Computed values

Sc2MgCrC (P4/mmm)
functional: r²SCAN
nearest-neighbour Cr–C distance: 1.97 Å
nearest-neighbour Sc–C distance: 2.34 Å
nearest-neighbour Sc–Mg distance: 3.05 Å

ZrPd6Zn (P4/mmm, #123)
functional: r²SCAN
first-neighbor distance r(Pd–Pd): 2.75 Å
nearest-neighbour Pd–Zn distance: 2.75 Å
nearest-neighbour Zr–Pd distance: 2.80 Å

B2 TiFe
functional: r²SCAN
nearest-neighbour Ti–Fe distance: 2.54 Å

Mg5Pd2 (Ibam, #72)
functional: r²SCAN
nearest-neighbour Mg–Pd distance: 2.69 Å

CuZn3O(PO4)2 (C2/m, #12)
functional: r²SCAN
nearest-neighbour P–O distance: 1.51 Å
nearest-neighbour Zn–O distance: 1.86 Å
nearest-neighbour Cu–O distance: 1.99 Å

C13H12Br2N2Zn (P-1)
functional: r2SCAN+rVV10
nearest-neighbour H–C distance: 1.08 Å
nearest-neighbour N–C distance: 1.29 Å
first-neighbor distance r(C–C): 1.38 Å
nearest-neighbour N–Zn distance: 2.05 Å
nearest-neighbour Zn–Br distance: 2.35 Å

Ba4Mn3ZrO12 (R-3m, #166)
functional: r2SCAN+U
nearest-neighbour Mn–O distance: 1.89 Å
nearest-neighbour Zr–O distance: 2.09 Å
nearest-neighbour Ba–O distance: 2.82 Å

Li2PtBr5 (Cmcm)
functional: r2SCAN+rVV10
nearest-neighbour Pt–Br distance: 2.44 Å
nearest-neighbour Li–Br distance: 2.57 Å

CuCoZrS4 (Imma)
functional: r²SCAN
nearest-neighbour Cu–S distance: 2.26 Å
nearest-neighbour Co–S distance: 2.34 Å
nearest-neighbour Zr–S distance: 2.53 Å

Ba2AgSi (Amm2, #38)
functional: r²SCAN
nearest-neighbour Ag–Si distance: 2.55 Å
nearest-neighbour Ba–Ag distance: 3.33 Å
nearest-neighbour Ba–Si distance: 3.37 Å

Ti3Pd4In2 (C2/m)
functional: r²SCAN
nearest-neighbour Ti–Pd distance: 2.71 Å
nearest-neighbour Pd–In distance: 2.73 Å

Ca3Ru2O7 (P2/c, #13)
functional: r²SCAN
nearest-neighbour Ru–O distance: 1.96 Å
nearest-neighbour Ca–O distance: 2.27 Å